Calculated properties

| crystal | space group | functional | result | experiment |
|---|---|---|---|---|
| cesium pentafluorotellurate(IV) | Pnma | r2SCAN | calculated density 4.22 g/cm3; energy relative to the most stable decomposition products -51 meV atom⁻¹; cohesive energy Ec 3.63 eV/atom | density = 4.12 g/cm³ (orthorhombic, single crystal, measured density) |
| W2PdPt5 | C222 | r2SCAN | density of states N(E) averaged over approximately EF ± 0.4 eV 0.611 states/eV per atom; ΔH_mix relative to WPd3 (I4/mmm) and WPt3 (I4/mmm) -14.05 meV atom⁻¹ | - |